| formula | space group | method | result |
|---|---|---|---|
| BaPb2MnSe4 | Cmcm | r2SCAN+rVV10 | electric field gradient V_zz at Ba -3.24 ×10²¹ V/m²; barium electric field gradient (EFG) asymmetry parameter 0.96; magnitude of the Ba quadrupole coupling constant 18.5 MHz; position of the highest-frequency peak in the barium NQR spectrum 10.6 MHz; electric field gradient V_zz at Pb 7.91 ×10²¹ V/m²; lead electric field gradient (EFG) asymmetry parameter 0.19 |
| La4CoSnSb | Cmcm | DFT-r2SCAN | electric field gradient V_zz at Sb -3.43 ×10²¹ V/m²; antimony electric field gradient (EFG) asymmetry parameter 0.25; magnitude of the Sb quadrupole coupling constant 45.1 MHz; position of the highest-frequency peak in the antimony NQR spectrum 13.4 MHz |
| Tl3Bi3USe8 | R-3m | r2SCAN+rVV10 | electric field gradient V_zz at Tl -6.31 ×10²¹ V/m²; thallium electric field gradient (EFG) asymmetry parameter 0.22; electric field gradient V_zz at Bi 8.12 ×10²¹ V/m²; bismuth electric field gradient (EFG) asymmetry parameter 0.43; magnitude of the Bi quadrupole coupling constant 82.9 MHz; position of the highest-frequency peak in the bismuth NQR spectrum 13.6 MHz |
| BaAu2Sn2 | I4/mmm | DFT-r2SCAN | electric field gradient V_zz at Ba -1.28 ×10²¹ V/m²; barium electric field gradient (EFG) asymmetry parameter 0.00; magnitude of the Ba quadrupole coupling constant 7.28 MHz; position of the highest-frequency peak in the barium NQR spectrum 3.64 MHz; electric field gradient V_zz at Sn 8.37 ×10²¹ V/m²; tin electric field gradient (EFG) asymmetry parameter 0.00 |
| SrCo(PO4)2 | C2/m | r2SCAN+U | electric field gradient V_zz at Sr -8.99 ×10²¹ V/m²; strontium electric field gradient (EFG) asymmetry parameter 0.14; magnitude of the Sr quadrupole coupling constant 66.3 MHz; position of the highest-frequency peak in the strontium NQR spectrum 11.0 MHz; electric field gradient V_zz at Co -11.0 ×10²¹ V/m²; cobalt electric field gradient (EFG) asymmetry parameter 0.30 |
| KSmPdO3 | C2/m | DFT-r2SCAN | electric field gradient V_zz at K -1.09 ×10²¹ V/m²; potassium electric field gradient (EFG) asymmetry parameter 0.32; magnitude of the K quadrupole coupling constant 1.59 MHz; position of the highest-frequency peak in the potassium NQR spectrum 0.811 MHz |
| CsCaInCl6 | P312 | r2SCAN+rVV10 | electric field gradient V_zz at Cs -5.22 ×10²¹ V/m²; cesium electric field gradient (EFG) asymmetry parameter 0.00; magnitude of the Cs quadrupole coupling constant 0.433 MHz; position of the highest-frequency peak in the cesium NQR spectrum 0.093 MHz; electric field gradient V_zz at Ca 0.74 ×10²¹ V/m²; calcium electric field gradient (EFG) asymmetry parameter 0.00 |
| CaAs2O6 | P63/mcm | DFT-r2SCAN | electric field gradient V_zz at Ca -3.16 ×10²¹ V/m²; calcium electric field gradient (EFG) asymmetry parameter 0.00; magnitude of the Ca quadrupole coupling constant 3.11 MHz; position of the highest-frequency peak in the calcium NQR spectrum 0.667 MHz; electric field gradient V_zz at As 1.34 ×10²¹ V/m²; arsenic electric field gradient (EFG) asymmetry parameter 0.00 |
| AgIn5Ga2 | Cmcm | DFT-r2SCAN | electric field gradient V_zz at Ag 2.19 ×10²¹ V/m²; silver electric field gradient (EFG) asymmetry parameter 0.61; electric field gradient V_zz at Ga 3.30 ×10²¹ V/m²; gallium electric field gradient (EFG) asymmetry parameter 0.91; magnitude of the Ga quadrupole coupling constant 13.7 MHz; position of the highest-frequency peak in the gallium NQR spectrum 7.71 MHz |
| Ca8Ir2Ga | C2/m | DFT-r2SCAN | electric field gradient V_zz at Ga -0.99 ×10²¹ V/m²; gallium electric field gradient (EFG) asymmetry parameter 0.11; magnitude of the Ga quadrupole coupling constant 4.09 MHz; position of the highest-frequency peak in the gallium NQR spectrum 2.05 MHz |
| Mn2FeNi | I-4m2 | DFT-r2SCAN | electric field gradient V_zz at Fe 7.95 ×10²¹ V/m²; iron electric field gradient (EFG) asymmetry parameter 0.00; electric field gradient V_zz at Ni -2.73 ×10²¹ V/m²; nickel electric field gradient (EFG) asymmetry parameter 0.00; magnitude of the Ni quadrupole coupling constant 10.7 MHz; position of the highest-frequency peak in the nickel NQR spectrum 5.35 MHz |
| C5H4BF3N2O3 | Pca21 | r2SCAN+rVV10 | electric field gradient V_zz at B 0.44 ×10²¹ V/m²; boron electric field gradient (EFG) asymmetry parameter 0.12; magnitude of the B quadrupole coupling constant 0.435 MHz; position of the highest-frequency peak in the boron NQR spectrum 0.218 MHz |
| Sr2RhAs | P21/m | r2SCAN+rVV10 | electric field gradient V_zz at Rh -18.2 ×10²¹ V/m²; rhodium electric field gradient (EFG) asymmetry parameter 0.06; electric field gradient V_zz at As 2.78 ×10²¹ V/m²; arsenic electric field gradient (EFG) asymmetry parameter 0.14; magnitude of the As quadrupole coupling constant 20.9 MHz; position of the highest-frequency peak in the arsenic NQR spectrum 10.5 MHz |
| Mg3Ga2Al2 | Immm | DFT-r2SCAN | electric field gradient V_zz at Ga 7.06 ×10²¹ V/m²; gallium electric field gradient (EFG) asymmetry parameter 0.26; magnitude of the Ga quadrupole coupling constant 29.2 MHz; position of the highest-frequency peak in the gallium NQR spectrum 14.8 MHz; electric field gradient V_zz at Al 1.39 ×10²¹ V/m²; aluminum electric field gradient (EFG) asymmetry parameter 0.41 |
| Rh2PdPt3 | P4/mmm | DFT-r2SCAN | electric field gradient V_zz at Rh -0.96 ×10²¹ V/m²; rhodium electric field gradient (EFG) asymmetry parameter 0.00; electric field gradient V_zz at Pd 0.92 ×10²¹ V/m²; palladium electric field gradient (EFG) asymmetry parameter 0.00; magnitude of the Pd quadrupole coupling constant 14.7 MHz; position of the highest-frequency peak in the palladium NQR spectrum 4.41 MHz |
| C12H12FeN10O2 | P21/c | r2SCAN+rVV10 | electric field gradient V_zz at Fe 8.16 ×10²¹ V/m²; iron electric field gradient (EFG) asymmetry parameter 0.38; electric field gradient V_zz at O -11.9 ×10²¹ V/m²; oxygen electric field gradient (EFG) asymmetry parameter 0.59; magnitude of the O quadrupole coupling constant 7.38 MHz; position of the highest-frequency peak in the oxygen NQR spectrum 2.09 MHz |